Crystal	Space group	Case	Method	Remark	Static k value	experimental value
LuCl3	Cmcm	-	r2SCAN+rVV10	-	8.7	-
cadmium germanium nitride	P4_12_12	-	r2SCAN	-	11.9	-
Nd2Ti3O9	C2/m	-	r2SCAN	-	103.5	-
MgLi2O2	P-3m1	-	PBE+D4	-	9.3	-
Y3GaN4	P3m1	-	PBE	doubtful	15.1	-
hexagonal antiperovskite Ba3SbN	P6_3/mmc	-	r2SCAN+rVV10	-	32.5	-
marcasite-type ruthenium diarsenide	Pnnm	-	r2SCAN	-	31.7	-
ordered Sc0.75In0.25N	C2/m	external pressure of 6 GPa	PBE	-	43.4	-
Ba2YNbO6	Fm-3m	+2% biaxial strain in the (111) plane, other dimensions held	PBEsol	-	148.0	unstrained Ba2YNbO6 (Fm-3m): static permittivity = 33 (at 1 MHz)
GeSi2O6	P42/mnm	-	r2SCAN	-	11.4	-
ordered Al0.5Ga0.5P0.5As0.5	Pmc2_1	-	PBEsol	doubtful	12.3	-
YInSi2O7	C2	-	PBEsol	-	9.2	-
Sm2LuV3O12	I4_1/a	-	r2SCAN	-	15.5	-
ordered Cd0.75Zn0.25Te0.25S0.75	R3m	-	PBEsol	doubtful	11.1	-
α-LiAlO2	R-3m	-2.4% biaxial strain in the (0001) plane	PBEsol	-	10.0	-
Ho2O3	C2/m	-	r2SCAN	-	20.6	Ho2O3 (Ia-3): static permittivity = 13.1 (polycrystal, 298 K)